DFT results

* SrIrP (space group P213): DFT (r2SCAN) upper limit of the phonon spectrum 417 1/cm, arithmetic mean of the phonon frequencies 186 1/cm, θD (from mean phonon frequency) 358 K, largest frequency gap in the phonon band structure 108 1/cm, zero-point energy (ZPE) 34.7 meV/atom, constant-volume specific heat capacity at 298 K 0.221 J/g·K
* CoTi₄(PO₄)₆ (space group R-3, no. 148): r²SCAN+U upper limit of the phonon spectrum 1290 1/cm, highest LO phonon frequency at Γ 1285 1/cm, arithmetic mean of the phonon frequencies 503 1/cm, θD (from mean phonon frequency) 965 K, largest frequency gap in the phonon band structure 244 1/cm, zero-point energy (ZPE) 93.6 meV/atom
* Ca₂RuSbO₆ (space group P2₁/c, no. 14): DFT (r2SCAN) upper limit of the phonon spectrum 686 1/cm, highest LO phonon frequency at Γ 686 1/cm, arithmetic mean of the phonon frequencies 344 1/cm, θD (from mean phonon frequency) 659 K, largest frequency gap in the phonon band structure 23 1/cm, zero-point energy (ZPE) 63.9 meV/atom
* Ba₃SrZn₂W₂O₁₂ (space group R3m, no. 160): DFT (r2SCAN) upper limit of the phonon spectrum 828 1/cm, arithmetic mean of the phonon frequencies 298 1/cm, θD (from mean phonon frequency) 572 K, largest frequency gap in the phonon band structure 95 1/cm, zero-point energy (ZPE) 55.5 meV/atom, constant-volume specific heat capacity at 298 K 0.342 J/g·K
* Ca₂HoTaO₆ (space group P2₁/c, no. 14): DFT (r2SCAN) upper limit of the phonon spectrum 794 1/cm, arithmetic mean of the phonon frequencies 320 1/cm, θD (from mean phonon frequency) 614 K, largest frequency gap in the phonon band structure 106 1/cm, zero-point energy (ZPE) 59.5 meV/atom, constant-volume specific heat capacity at 298 K 0.383 J/g·K
* La₃MnGaSe₇ (space group P6₃, no. 173): r²SCAN+rVV10 upper limit of the phonon spectrum 275 1/cm, highest LO phonon frequency at Γ 275 1/cm, arithmetic mean of the phonon frequencies 132 1/cm, θD (from mean phonon frequency) 253 K, largest frequency gap in the phonon band structure 32 1/cm, zero-point energy (ZPE) 24.5 meV/atom
* Sr2ZnBiN (space group P21/m): r²SCAN+rVV10 upper limit of the phonon spectrum 655 1/cm, highest LO phonon frequency at Γ 655 1/cm, arithmetic mean of the phonon frequencies 166 1/cm, θD (from mean phonon frequency) 318 K, largest frequency gap in the phonon band structure 269 1/cm, zero-point energy (ZPE) 30.9 meV/atom
* NiUO4 (space group Imma): r²SCAN+U upper limit of the phonon spectrum 767 1/cm, highest LO phonon frequency at Γ 758 1/cm, arithmetic mean of the phonon frequencies 322 1/cm, θD (from mean phonon frequency) 619 K, largest frequency gap in the phonon band structure 0 1/cm, zero-point energy (ZPE) 60.0 meV/atom
* Ge₂SiO₆ (space group C2/c, no. 15): DFT (r2SCAN) upper limit of the phonon spectrum 1094 1/cm, highest LO phonon frequency at Γ 1094 1/cm, arithmetic mean of the phonon frequencies 472 1/cm, θD (from mean phonon frequency) 905 K, largest frequency gap in the phonon band structure 150 1/cm, zero-point energy (ZPE) 87.8 meV/atom
* rutile-type PdF₂ (space group P4₂/mnm, no. 136): DFT (r2SCAN) upper limit of the phonon spectrum 471 1/cm, highest LO phonon frequency at Γ 471 1/cm, arithmetic mean of the phonon frequencies 237 1/cm, θD (from mean phonon frequency) 454 K, largest frequency gap in the phonon band structure 28 1/cm, zero-point energy (ZPE) 44.0 meV/atom
* BaZn₂(BO₃)₂ (space group P2₁2₁2₁, no. 19): DFT (r2SCAN) upper limit of the phonon spectrum 1410 1/cm, highest LO phonon frequency at Γ 1410 1/cm, arithmetic mean of the phonon frequencies 469 1/cm, θD (from mean phonon frequency) 900 K, largest frequency gap in the phonon band structure 216 1/cm, zero-point energy (ZPE) 87.2 meV/atom
* Rb₅(HF₂)F₄·2H₂O (space group Pccn, no. 56): DFT (r2SCAN) upper limit of the phonon spectrum 3193 1/cm, highest LO phonon frequency at Γ 3193 1/cm, arithmetic mean of the phonon frequencies 577 1/cm, θD (from mean phonon frequency) 1107 K, largest frequency gap in the phonon band structure 1429 1/cm, zero-point energy (ZPE) 107.3 meV/atom
* CsNdS₂ (space group P6₃/mmc, no. 194): r²SCAN+rVV10 upper limit of the phonon spectrum 283 1/cm, highest LO phonon frequency at Γ 283 1/cm, arithmetic mean of the phonon frequencies 147 1/cm, θD (from mean phonon frequency) 282 K, largest frequency gap in the phonon band structure 22 1/cm, zero-point energy (ZPE) 27.3 meV/atom
* Pr2Tl (space group Pmmn): DFT (r2SCAN) upper limit of the phonon spectrum 135 1/cm, arithmetic mean of the phonon frequencies 74 1/cm, θD (from mean phonon frequency) 143 K, largest frequency gap in the phonon band structure 0 1/cm, zero-point energy (ZPE) 13.8 meV/atom, constant-volume specific heat capacity at 298 K 0.152 J/g·K
* LiHoO₂ (space group P2₁/c, no. 14): DFT (r2SCAN) upper limit of the phonon spectrum 707 1/cm, highest LO phonon frequency at Γ 707 1/cm, arithmetic mean of the phonon frequencies 335 1/cm, θD (from mean phonon frequency) 643 K, largest frequency gap in the phonon band structure 0 1/cm, zero-point energy (ZPE) 62.4 meV/atom
* YBiFe2O6 (space group R3): r²SCAN+U upper limit of the phonon spectrum 661 1/cm, highest LO phonon frequency at Γ 661 1/cm, arithmetic mean of the phonon frequencies 311 1/cm, θD (from mean phonon frequency) 597 K, largest frequency gap in the phonon band structure 34 1/cm, zero-point energy (ZPE) 57.9 meV/atom
* Sn3GeTe4 (space group R3m): r²SCAN+rVV10 (remark: may be too low, without LO-TO splitting) upper limit of the phonon spectrum 153 1/cm
* InRh5S8 (space group F-43m): DFT (r2SCAN) (remark: may be too low, without LO-TO splitting) upper limit of the phonon spectrum 411 1/cm
* HgGaSbTe (space group R3m, no. 160): r²SCAN+rVV10 (remark: may be too low, without LO-TO splitting) upper limit of the phonon spectrum 213 1/cm
* NbV₂Al (space group Fm-3m, no. 225): DFT (r2SCAN) upper limit of the phonon spectrum 353 1/cm, highest LO phonon frequency at Γ 353 1/cm, arithmetic mean of the phonon frequencies 232 1/cm, θD (from mean phonon frequency) 446 K, largest frequency gap in the phonon band structure 19 1/cm, zero-point energy (ZPE) 43.2 meV/atom
* TiAl3-type HfGa₃: DFT (r2SCAN) upper limit of the phonon spectrum 237 1/cm, arithmetic mean of the phonon frequencies 142 1/cm, θD (from mean phonon frequency) 272 K, largest frequency gap in the phonon band structure 0 1/cm, zero-point energy (ZPE) 26.4 meV/atom, constant-volume specific heat capacity at 298 K 0.247 J/g·K
* ordered FeSe₁.₅S₀.₅ (space group Pm, no. 6): DFT (r2SCAN) upper limit of the phonon spectrum 395 1/cm, highest LO phonon frequency at Γ 395 1/cm, arithmetic mean of the phonon frequencies 242 1/cm, θD (from mean phonon frequency) 464 K, largest frequency gap in the phonon band structure 0 1/cm, zero-point energy (ZPE) 45.0 meV/atom
* Gd5V2O12 (space group C2): r²SCAN+U upper limit of the phonon spectrum 782 1/cm, highest LO phonon frequency at Γ 762 1/cm, arithmetic mean of the phonon frequencies 334 1/cm, θD (from mean phonon frequency) 641 K, largest frequency gap in the phonon band structure 0 1/cm, zero-point energy (ZPE) 62.2 meV/atom
* YGe (space group Pnma, no. 62): DFT (r2SCAN) upper limit of the phonon spectrum 207 1/cm, arithmetic mean of the phonon frequencies 148 1/cm, θD (from mean phonon frequency) 284 K, largest frequency gap in the phonon band structure 0 1/cm, zero-point energy (ZPE) 27.6 meV/atom, constant-volume specific heat capacity at 298 K 0.295 J/g·K
* ErPtSb (space group F-43m): DFT (r2SCAN) upper limit of the phonon spectrum 175 1/cm, highest LO phonon frequency at Γ 152 1/cm, arithmetic mean of the phonon frequencies 118 1/cm, θD (from mean phonon frequency) 226 K, largest frequency gap in the phonon band structure 0 1/cm, zero-point energy (ZPE) 21.9 meV/atom
* CrGeSe3 (space group R-3): r²SCAN+rVV10 upper limit of the phonon spectrum 333 1/cm, arithmetic mean of the phonon frequencies 176 1/cm, θD (from mean phonon frequency) 338 K, largest frequency gap in the phonon band structure 34 1/cm, zero-point energy (ZPE) 32.8 meV/atom, constant-volume specific heat capacity at 298 K 0.322 J/g·K
* Ca₃Lu₄O₉ (space group R3, no. 146): DFT (r2SCAN) upper limit of the phonon spectrum 672 1/cm, highest LO phonon frequency at Γ 672 1/cm, arithmetic mean of the phonon frequencies 293 1/cm, θD (from mean phonon frequency) 562 K, largest frequency gap in the phonon band structure 32 1/cm, zero-point energy (ZPE) 54.5 meV/atom
* Ba2Co(BO3)2 (space group C2/m): r²SCAN+U upper limit of the phonon spectrum 1325 1/cm, highest LO phonon frequency at Γ 1325 1/cm, arithmetic mean of the phonon frequencies 441 1/cm, θD (from mean phonon frequency) 846 K, largest frequency gap in the phonon band structure 221 1/cm, zero-point energy (ZPE) 82.0 meV/atom
* Sr₄RhO₆ (space group R-3c, no. 167): DFT (r2SCAN) (remark: may be too low, without LO-TO splitting) upper limit of the phonon spectrum 568 1/cm
* gamma-Li₂BeSiO₄: DFT (r2SCAN) upper limit of the phonon spectrum 1079 1/cm, highest LO phonon frequency at Γ 1079 1/cm, arithmetic mean of the phonon frequencies 524 1/cm, θD (from mean phonon frequency) 1004 K, largest frequency gap in the phonon band structure 91 1/cm, zero-point energy (ZPE) 97.4 meV/atom
* Rb₂MnCl₄ (space group I4/mmm, no. 139): r²SCAN+U+rVV10 upper limit of the phonon spectrum 297 1/cm, highest LO phonon frequency at Γ 294 1/cm, arithmetic mean of the phonon frequencies 122 1/cm, θD (from mean phonon frequency) 234 K, largest frequency gap in the phonon band structure 0 1/cm, zero-point energy (ZPE) 22.7 meV/atom
* SrNi(SO₄)₂ (space group R-3, no. 148): r²SCAN+U upper limit of the phonon spectrum 1210 1/cm, highest LO phonon frequency at Γ 1202 1/cm, arithmetic mean of the phonon frequencies 488 1/cm, θD (from mean phonon frequency) 937 K, largest frequency gap in the phonon band structure 336 1/cm, zero-point energy (ZPE) 90.8 meV/atom